{"compound": "HfTiCu", "space_group": "P4/nmm, no. 129", "method": "r2SCAN+rVV10", "volume of the unit cell [Å³]": 99.90, "number of atoms in the cell": 6}
{"compound": "manganese(II) oxide (MnO)", "space_group": "P4_2/mnm, no. 136", "method": "HSE06 hybrid DFT", "volume of the conventional unit cell [Å³]": 110.7, "number of formula units Z": 4, "volume per atom [Å³]": 13.84}